1. hexagonal Zr3NiPd2Zn3 (P-62m): r2SCAN E_hull 26 meV per atom, E_coh 4.34 eV per atom, density of states at the Fermi level 0.70 per eV per atom, γ_bare 14.94 mJ/(mol K²), ρ_calc 8.20 g/cm^3
2. MgSbBr6 (R-3m): r²SCAN+rVV10 E_hull 112 meV per atom, E_coh 2.55 eV per atom, density of states at the Fermi level 0.42 per eV per atom, γ_bare 8.00 mJ/(mol K²), ρ_calc 3.31 g/cm^3, energy of formation including the spin-orbit interaction -0.856 eV per atom
3. orthorhombic HfTaB4 (Immm): r2SCAN E_hull 23 meV per atom, E_coh 7.40 eV per atom, density of states at the Fermi level 0.21 per eV per atom, γ_bare 3.00 mJ/(mol K²), ρ_calc 11.79 g/cm^3, energy of formation including the spin-orbit interaction -0.881 eV per atom
4. orthorhombic Gd2Co3Ga9 (Cmcm): r2SCAN E_hull 1 meV per atom, E_coh 3.85 eV per atom, density of states at the Fermi level 0.35 per eV per atom, γ_bare 11.6 mJ/(mol K²), ρ_calc 8.53 g/cm^3
5. orthorhombic Mg11Ni4Ga9 (Cmmm): r2SCAN E_hull 92 meV per atom, E_coh 2.81 eV per atom, density of states at the Fermi level 0.37 per eV per atom, γ_bare 20.9 mJ/(mol K²), ρ_calc 4.57 g/cm^3
6. TaFe2Pt (I-4m2): r2SCAN E_hull 55 meV per atom, E_coh 6.03 eV per atom, density of states at the Fermi level 0.66 per eV per atom, γ_bare 6.24 mJ/(mol K²), ρ_calc 14.4 g/cm^3, energy of formation including the spin-orbit interaction -0.294 eV per atom
7. tetragonal IrAgZn2 (P4/mmm): r2SCAN E_hull 61 meV per atom, E_coh 3.40 eV per atom, density of states at the Fermi level 0.26 per eV per atom, γ_bare 2.40 mJ/(mol K²), ρ_calc 12.31 g/cm^3, energy of formation including the spin-orbit interaction -0.151 eV per atom
8. Pu2O2Cl5 (Cmmm): r²SCAN+U E_hull 71 meV per atom, density of states at the Fermi level 0.05 per eV per atom, γ_bare 0.99 mJ/(mol K²), ρ_calc 4.80 g/cm^3, density of states at the Fermi level with spin-orbit coupling 0.05 per eV per atom
9. hexagonal Ta6NiGa2 (P-62m): r2SCAN E_hull 34 meV per atom, E_coh 6.71 eV per atom, density of states at the Fermi level 0.50 per eV per atom, γ_bare 10.62 mJ/(mol K²), ρ_calc 14.35 g/cm^3, energy of formation including the spin-orbit interaction -0.267 eV per atom
10. tetragonal Ba2PdZn4Ge3 (P-4m2): r2SCAN E_hull 48 meV per atom, E_coh 3.05 eV per atom, density of states at the Fermi level 0.26 per eV per atom, γ_bare 6.0 mJ/(mol K²), ρ_calc 6.72 g/cm^3
11. tetragonal ScNbFeRu (P4mm): r2SCAN E_hull 98 meV per atom, E_coh 5.63 eV per atom, density of states at the Fermi level 0.36 per eV per atom, γ_bare 3.36 mJ/(mol K²), ρ_calc 7.90 g/cm^3
12. cubic ZrCoIrIn (F-43m): r2SCAN E_hull 0.0 meV per atom, E_coh 5.54 eV per atom, density of states at the Fermi level 0.31 per eV per atom, γ_bare 2.88 mJ/(mol K²), ρ_calc 11.45 g/cm^3, energy of formation including the spin-orbit interaction -0.551 eV per atom
13. orthorhombic CoNbTe5 (Cmcm): r²SCAN+rVV10 E_hull 29 meV per atom, E_coh 3.78 eV per atom, density of states at the Fermi level 0.41 per eV per atom, γ_bare 6.79 mJ/(mol K²), ρ_calc 7.21 g/cm^3, energy of formation including the spin-orbit interaction -0.306 eV per atom
14. tetragonal Zr5Ni (P4/mmm): r2SCAN E_hull 61 meV per atom, E_coh 5.61 eV per atom, density of states at the Fermi level 0.98 per eV per atom, γ_bare 13.92 mJ/(mol K²), ρ_calc 6.83 g/cm^3
15. tetragonal Mo2Ni6Cu (P4_2/mnm): r2SCAN E_hull 49 meV per atom, E_coh 4.78 eV per atom, density of states at the Fermi level 0.50 per eV per atom, γ_bare 10.53 mJ/(mol K²), ρ_calc 9.68 g/cm^3
16. tetragonal YCu4P2 (P4_2/mnm): r2SCAN E_hull 0.0 meV per atom, E_coh 4.39 eV per atom, density of states at the Fermi level 0.23 per eV per atom, γ_bare 3.85 mJ/(mol K²), ρ_calc 6.85 g/cm^3
17. Sr3Au8In3 (C2/m): r2SCAN E_hull 2 meV per atom, E_coh 3.49 eV per atom, density of states at the Fermi level 0.41 per eV per atom, γ_bare 13.4 mJ/(mol K²), ρ_calc 10.93 g/cm^3, energy of formation including the spin-orbit interaction -0.637 eV per atom
18. tetragonal Ti4MnPd15 (P4/mmm): r2SCAN E_hull 0.0 meV per atom, E_coh 4.79 eV per atom, density of states at the Fermi level 0.22 per eV per atom, γ_bare 10.6 mJ/(mol K²), ρ_calc 10.34 g/cm^3
19. La3Si4 (Cmcm): r2SCAN E_hull 99 meV per atom, E_coh 5.04 eV per atom, density of states at the Fermi level 0.43 per eV per atom, γ_bare 7.07 mJ/(mol K²), ρ_calc 5.19 g/cm^3
20. SrFeCoSi2 (I-4m2): r2SCAN E_hull 108 meV per atom, E_coh 4.45 eV per atom, density of states at the Fermi level 0.41 per eV per atom, γ_bare 4.85 mJ/(mol K²), ρ_calc 5.05 g/cm^3
21. monoclinic Gd4GeI6 (C2/c): r²SCAN+rVV10 E_hull 0.0 meV per atom, E_coh 4.19 eV per atom, density of states at the Fermi level 0.11 per eV per atom, γ_bare 2.9 mJ/(mol K²), ρ_calc 6.19 g/cm^3
22. Li2PaPd5 (I4/mmm): r2SCAN E_hull 0.0 meV per atom, E_coh 4.38 eV per atom, density of states at the Fermi level 0.47 per eV per atom, γ_bare 8.80 mJ/(mol K²), ρ_calc 10.47 g/cm^3, energy of formation including the spin-orbit interaction -0.643 eV per atom
23. cubic Cu2In (Fd-3m): r2SCAN E_hull 3 meV per atom, E_coh 3.43 eV per atom, density of states at the Fermi level 0.22 per eV per atom, γ_bare 1.56 mJ/(mol K²), ρ_calc 9.17 g/cm^3
24. monoclinic La6Sb5P (C2/m): r²SCAN+rVV10 E_hull 23 meV per atom, E_coh 5.12 eV per atom, density of states at the Fermi level 0.07 per eV per atom, γ_bare 2.0 mJ/(mol K²), ρ_calc 6.07 g/cm^3, energy of formation including the spin-orbit interaction -1.552 eV per atom
25. orthorhombic SrInBi (Pnma): r²SCAN+rVV10 E_hull 15 meV per atom, E_coh 3.10 eV per atom, density of states at the Fermi level 0.16 per eV per atom, γ_bare 1.11 mJ/(mol K²), ρ_calc 6.57 g/cm^3, energy of formation including the spin-orbit interaction -0.713 eV per atom
26. TiCoNi (P-3m1): r2SCAN E_hull 138 meV per atom, E_coh 4.94 eV per atom, density of states at the Fermi level 0.62 per eV per atom, γ_bare 4.38 mJ/(mol K²), ρ_calc 7.49 g/cm^3
27. tetragonal HfRuPt2 (P4/mmm): r2SCAN E_hull 35 meV per atom, E_coh 6.88 eV per atom, density of states at the Fermi level 0.59 per eV per atom, γ_bare 5.56 mJ/(mol K²), ρ_calc 17.8 g/cm^3, energy of formation including the spin-orbit interaction -0.869 eV per atom
28. tetragonal Pd4Pt5Zn (P4/mmm): r2SCAN E_hull 27 meV per atom, E_coh 4.78 eV per atom, density of states at the Fermi level 1.44 per eV per atom, γ_bare 34.0 mJ/(mol K²), ρ_calc 16.36 g/cm^3, energy of formation including the spin-orbit interaction -0.152 eV per atom
29. Ba3CaMg4 (P4/mmm): r2SCAN E_hull 33 meV per atom, E_coh 1.93 eV per atom, density of states at the Fermi level 0.79 per eV per atom, γ_bare 14.88 mJ/(mol K²), ρ_calc 2.91 g/cm^3
30. monoclinic Pd2Pt2In (C2/c): r2SCAN E_hull 50 meV per atom, E_coh 4.74 eV per atom, density of states at the Fermi level 0.61 per eV per atom, γ_bare 7.15 mJ/(mol K²), ρ_calc 14.97 g/cm^3, energy of formation including the spin-orbit interaction -0.334 eV per atom
31. orthorhombic BaSrPd2Tl4 (Amm2): r2SCAN E_hull 3 meV per atom, E_coh 3.04 eV per atom, density of states at the Fermi level 0.48 per eV per atom, γ_bare 8.96 mJ/(mol K²), ρ_calc 9.71 g/cm^3, energy of formation including the spin-orbit interaction -0.526 eV per atom
32. tetragonal ScFe4Ge2 (P4_2/mnm): r2SCAN E_hull 74 meV per atom, E_coh 4.58 eV per atom, density of states at the Fermi level 0.62 per eV per atom, γ_bare 10.29 mJ/(mol K²), ρ_calc 6.91 g/cm^3